R-3m NaHF2 (01-12) with an Ia-3d Y3Al5O12 (110) overlayer; r2SCAN+rVV10; minimum atom–atom distance between film and substrate: 1.79 Å
K2(H6TeO6)(SeO4) (potassium selenate tellurate) (space group C2/c, #15); r2SCAN; mean on-site force constant Φii of K: 30 N/m; mean on-site force constant Φii of H: 235 N/m; mean on-site force constant Φii of Te: 837 N/m; mean on-site force constant Φii of Se: 960 N/m; mean on-site force constant Φii of O: 337 N/m